When CsCdGaCl6 (space group P312) is calculated with r²SCAN, the volume of the unit cell (Z = 1) is 289.9 Å³ and the volume per atom is 32.21 Å³.
When Ag4Pt2GaGe (space group P-6m2) is calculated with SevenNet-l3i5 (machine-learned potential), the volume of the unit cell (8 atoms) is 143.8 Å³ and the volume per atom is 17.97 Å³.
When Ba2Pd2Ag15 (space group R-3m) is calculated with r²SCAN, the volume of the unit cell (hexagonal axes) is 1153 Å³ and the number of formula units Z is 3.
We ran r²SCAN on Mg4MnSTe4 (space group I-4) and found that its volume of the unit cell is 615.5 Å³ and its number of atoms in the cell is 20.
When SrLa2HfO6 (space group P21/c) is calculated with LDA, the volume of the unit cell is 293.0 Å³ and the number of formula units Z is 2.
When LaAc2GaN3 (space group R-3m) is calculated with r²SCAN, the volume of the unit cell (hexagonal axes) is 932.0 Å³ and the number of formula units Z is 6.
When C20H12N4S4 (space group C2/c) is calculated with vdW-DF2, the volume of the unit cell (Z = 4) is 1847 Å³.
When UFe3B2 (space group P6/mmm) is calculated with HSE, the volume of the unit cell is 61.27 Å³ and the number of atoms in the cell is 6.